Computed values

Mn3Co20B6 in Fm-3m, at 600 K | r²SCAN | Λ_median of heat-carrying phonons 18 nm | median group velocity vg of the heat carriers 3.3 km s⁻¹ | median heat-carrier lifetime 4.5 ps
tetragonal Na2SO4 in I-42m | r²SCAN | lowest zone-centre optic mode frequency (negative when imaginary) 80.67 1/cm | ⟨ε∞⟩ 1.924 | zero-frequency electronic refractive index (directional average) 1.387 | birefringence (ne − no) 0.002 [experiment: Na2SO4 (orthorhombic, Fddd): refractive index 1.484; Na2SO4 (thenardite, Fddd): size of the birefringence 0.013]
Tl3BS3 in P21/m, interstitial B | r2SCAN with HSE06 band edges (remark: further charges may be stable) | unpaired-spin count for q = +3 0.00 | unpaired-spin count for q = 0 1
orthorhombic barium manganese oxide BaMn2O3(011) surface in Immm, outermost layer half a plane of Ba, subsurface O | r2SCAN+U | surface energy γ 0.84 J/m^2
tetragonal Mo-Rh-Ir compound Mo5RhIr4 in P4/mmm | r²SCAN | stiffness matrix element C11 656 GPa | stiffness matrix element C12 93.5 GPa | stiffness matrix element C13 218 GPa | stiffness matrix element C33 548 GPa | stiffness matrix element C44 224 GPa | stiffness matrix element C66 98.2 GPa
In5Cl9(10-11)/SnO2(110) heterointerface | r2SCAN+rVV10 with HSE06 band edges | valence band offset ΔEv (positive if lower in SnO2) 1.58 eV | conduction band offset ΔEc (positive if lower in SnO2) 2.41 eV
Ag6Si2O7 in P2/c, +1.5% uniaxial strain along [010] | r²SCAN | maximum first-shell bond length around silver 2.518 Å | mean transverse normal strain -0.408 %
monoclinic W2HfS5Te in Cm | HLE17 | calculated band gap 0.37 eV